Computed values

Mg3S2Se (space group P3m1); PBE; volume of the unit cell (Z = 2): 292.0 Å³; volume per atom: 24.34 Å³
Ga₂Zn₂Pt₂Mg (space group #166); PBEsol; volume of the unit cell (hexagonal axes, Z = 3): 329.5 Å³; volume per atom: 15.69 Å³
Al₂BeS₄ (space group #227); r²SCAN; volume of the unit cell (Z = 8): 921.2 Å³
Y6Al2O (space group Fm-3m); PBEsol; volume of the unit cell: 844.8 Å³; number of formula units Z: 4
ditungsten carbide (space group #58); mBEEF; volume of the unit cell: 72.93 Å³; number of atoms in the cell: 6
Zr₃ScY₂N₆ (space group #12); PET-OMat-S (machine-learned potential); volume of the unit cell (Z = 2): 306.7 Å³
Ga₄N₃P (space group #38); r²SCAN; volume of the unit cell (16 atoms): 215.6 Å³
Ni₂Pd₂TiHf₂As₄ (space group #6); PBEsol; volume of the unit cell: 176.5 Å³; number of atoms in the cell: 11; volume per atom: 16.04 Å³
Au₂CuAsO₄ (space group #1); r²SCAN; volume of the unit cell (8 atoms): 117.3 Å³
Zn3Sb2 (space group Pn-3m); PBE+D3(BJ); volume of the unit cell: 249.6 Å³; number of formula units Z: 2
GaLi₃I₄ (space group #139); PET-OMat-S (machine-learned potential); volume of the unit cell (Z = 2): 483.7 Å³; volume per atom: 30.23 Å³
Al₆ZnCa (space group #123); MACE-MPA-0 (machine-learned potential); volume of the unit cell (Z = 1): 157.3 Å³
Ag₅PS₄Cl₂ (space group #38); PBE; volume of the unit cell: 531.6 Å³; number of formula units Z: 2
Al₂LiNaTe₄ (space group #7); r²SCAN; volume of the unit cell: 520.8 Å³; number of formula units Z: 2
Ga₂In₅P₄As₃ (space group #160); PET-OMat-S (machine-learned potential); volume of the unit cell (hexagonal axes, Z = 3): 1100 Å³
BSF (space group #38); HSE06+D3 (remark: doubtful: two programs disagree under rev-vdW-DF2); volume of the unit cell (6 atoms): 110.2 Å³; volume per atom: 18.36 Å³